{"formula": "calcium gold germanide (Ca6Au5Ge)", "sg": "No. 65", "xc": "r2SCAN", "density of electronic states at ε_F [per eV per atom]": 0.48}
{"formula": "CmAsO3", "sg": "No. 11", "xc": "r2SCAN", "distance to the convex hull [meV/atom]": 7, "crystal binding energy relative to isolated atoms [eV per atom]": 5.52, "density [g cm⁻³]": 9.17, "M_tot [μB per formula unit]": 0.00, "formation energy per atom including spin-orbit coupling [eV per atom]": -2.462}
{"formula": "Sc4GaCSb", "sg": "No. 63", "xc": "r2SCAN", "λ at the reflectance dip [nm]": 560, "reflectance at the local minimum of the reflection spectrum [%]": 40}
{"formula": "intermetallic CoAu6", "sg": "No. 166", "xc": "PET-OMat-S (machine-learned potential)", "V/N [Å^3/atom]": 17.1}